DFT results

compound  symmetry  system  method  result
orthorhombic AgMnTiS4  Imma  substitutional Cu impurity at the Ag site, 1 in 4  DFT (PBEsol)  density of electronic states g(E) within roughly 0.4 eV on either side of the Fermi level 0.515 states/eV per atom; net μ_spin per cell 0.005 μ_B; maximum atom-resolved spin moment 2.969 μ_B
antiperovskite La3PbC  -  -  DFT (PBEsol)  density of electronic states g(E) within roughly 0.4 eV on either side of the Fermi level 0.595 states/eV per atom
ZrWN  P4/nmm  P substituting for N, 1 in 8  r²SCAN+SOC  density of electronic states g(E) within roughly 0.4 eV on either side of the Fermi level 0.776 states/eV per atom
tetragonal HfCu  P4/nmm  -  r2SCAN meta-GGA  density of electronic states g(E) within roughly 0.4 eV on either side of the Fermi level 0.504 states/eV per atom